Calculated properties

According to r2SCAN with HSE06 band edges, a Mg-on-Li antisite in MgLi₂Si [No. 215] (Wyck. 3d, x/a = 0.5, y/b = 0, z/c = 0) has a (0/+) level relative to the valence band maximum of 0.48 eV and a donor ionization energy (0/+) of 0.02 eV. At the r2SCAN+rVV10 level, tetragonal AlInAs₂(112) [zincblende (110)] deposited on tetragonal CdSnP₂(110), coincidence cell 2 shows a work of separation (WoS) of 1.64 J m⁻², a shortest interatomic distance across the interface of 2.35 angstrom and an interface dipole of -0.06 eV. According to hybrid DFT (HSE06), CdTm₂Ge₂ [No. 127] has a thermoelectric power of the undoped crystal parallel to the a axis at 300 K of 6 μV K⁻¹, a thermoelectric power of the undoped crystal parallel to the a axis at 600 K of 14 μV K⁻¹, a thermoelectric power of the undoped crystal parallel to the a axis at 900 K of 22 μV K⁻¹, an undoped thermopower at 300 K with ∇T along c of -8 μV K⁻¹, an undoped thermopower at 600 K with ∇T along c of -14 μV K⁻¹ and an undoped thermopower at 900 K with ∇T along c of -17 μV K⁻¹. According to DFT-LDA, Sc₂H₂ClBr₃ [No. 156] has an average volume per atom of 17 Å3/atom.